orthorhombic potassium magnesium trichloride was studied in r2SCAN, where its hole mass (along b) equals 1.8 m_e, its hole mass (along c) equals 3.4 m_e and its hole mass (along a) equals 3.5 m_e.
Li$_{2}$CdI$_{4}$ (space group C2/m, #12) was studied in PET-OMat-S (machine-learned potential) (remark: without LO-TO splitting), where its highest zone-center phonon equals 291 cm-1.